{"compound": "SrHf₄N₆", "space_group": "Cmcm, #63", "method": "r2SCAN", "volume per atom [Å3/atom]": 13.1}
{"compound": "ErFe₄Al₈", "space_group": "I4/mmm, #139", "method": "r2SCAN", "erbium 5d occupation number per atom": 2.5, "centroid of the occupied Er 5d PDOS (EF = 0) [eV]": -2.62, "iron 3d occupation number per atom": 6.9, "centroid of the occupied Fe 3d PDOS (EF = 0) [eV]": -2.28, "aluminum 3p occupation number per atom": 2.3, "centroid of the occupied Al 3p PDOS (EF = 0) [eV]": -3.85}
{"compound": "AlInAs₂ (100) [zincblende (110)]/InP (110) stack", "method": "r2SCAN+rVV10", "ideal work of separation [J/m2]": 1.82, "shortest interfacial contact distance [Å]": 2.37, "interface dipole [eV]": 0.09}
{"compound": "Ir₂AuZn₃(010) surface", "space_group": "Cmmm, #65", "system": "outermost layer Ir, subsurface Zn", "method": "r2SCAN", "work function Φ [eV]": 5.04}
{"compound": "SrCaAl₄Pt₂Pb₂", "space_group": "Amm2, #38", "method": "SevenNet-0 (machine-learned potential)", "remark": "doubtful: it relaxed to a cell whose proportions differ from the given one's by over 8%", "bulk modulus [GPa]": 43}
{"compound": "K₂LiAlP₂", "space_group": "Ibam, #72", "method": "r2SCAN", "root-mean-square displacement of aluminum atoms along a at 298 K [Å]": 0.093, "rms displacement of Al along the b axis at 298 K [Å]": 0.102, "r.m.s. amplitude of thermal vibration of Al along the c-axis at T = 298 K [Å]": 0.087, "root-mean-square displacement of phosphorus atoms along a at 298 K [Å]": 0.096, "rms displacement of P along the b axis at 298 K [Å]": 0.109, "r.m.s. amplitude of thermal vibration of P along the c-axis at T = 298 K [Å]": 0.091}
{"compound": "quadruple perovskite SrCu₃Ti₄O₁₂", "method": "r2SCAN", "remark": "without LO-TO splitting", "highest-frequency Γ mode without LO–TO splitting [cm⁻¹]": 713}
{"compound": "Sn₂(AsO₄)(PO₄)(OH)₂·2H₂O(01-1) surface", "space_group": "P1, #1", "method": "r2SCAN", "surface energy per unit area [J/m2]": 0.63}
{"compound": "Co₂Pt₂Ni", "space_group": "Imm2, #44", "system": "(001)-plane biaxial strain: -0.75%", "method": "PBEsol+DMFT", "calculated energy band gap [eV]": 0.00}
{"compound": "Mn₅Co", "space_group": "C2/m, #12", "method": "r2SCAN + SOC", "Co orbital magnetic moment (spin quantization axis along b) [μB]": 0.050}
{"compound": "La₂Ta₃O₈S₂", "space_group": "Pnnm, #58", "system": "Ta-site vacancy, Wyckoff position 4e (0, 0, 0.29), at the chemical potential limit most favorable to the defect", "method": "r2SCAN with HSE06 band edges", "remark": "Its formation energy is below zero at every Fermi level, so either the crystal takes up this defect in bulk, or a competing phase that would limit it isn't listed", "formation energy at the VBM for charge state +1 [eV]": -0.80, "formation energy at the VBM for charge state 0 [eV]": -0.15, "formation energy at the VBM for charge state -2 [eV]": 1.44, "formation energy at the VBM for charge state -3 [eV]": 2.63}
{"compound": "SrCaBiF₂", "space_group": "I4mm, #107", "method": "r2SCAN", "stiffness coefficient c11 [GPa]": 77.6, "stiffness coefficient c12 [GPa]": 42.8, "stiffness coefficient c13 [GPa]": 30.7, "stiffness coefficient c33 [GPa]": 91.9, "stiffness coefficient c44 [GPa]": 26.7, "stiffness coefficient c66 [GPa]": 23.6}
{"compound": "Y₅SbP₄", "space_group": "R-3m, #166", "method": "PBEsol + SOC", "relative increase in electrical resistivity with temperature at 300 K [% per K]": 0.38, "77 K resistivity [μΩ-cm]": 4.5, "8 nm wire resistivity at 300 K along the best of three axes [μΩ-cm]": 55, "current-weighted electron mean free path at 300 K [nm]": 15, "Drude lifetime τD at T = 300 K [fs]": 24, "κe (Wiedemann–Franz, 300 K) [W/m-K]": 22}
{"compound": "YWN₃", "space_group": "R3c, #161", "system": "valence-band holes", "method": "HSE06 + SOC", "S at carrier concentration 1e+18 cm⁻³ and T = 300 K [μV K⁻¹]": 676, "S at carrier concentration 1e+19 cm⁻³ and T = 300 K [μV K⁻¹]": 479, "S at carrier concentration 1e+20 cm⁻³ and T = 300 K [μV K⁻¹]": 287, "S at carrier concentration 1e+21 cm⁻³ and T = 300 K [μV K⁻¹]": 129}
{"compound": "Sr₂CoWO₆(1-10) surface", "space_group": "P-1, #2", "system": "outermost layer a half-occupied layer of Co, subsurface SrO₂, from the bulk band edges", "method": "r2SCAN+U", "E_vac − E_VBM [eV]": 4.54}
{"compound": "Sc2CoAs2", "space_group": "P63/mmc", "method": "r2SCAN", "density [g/cc]": 5.66}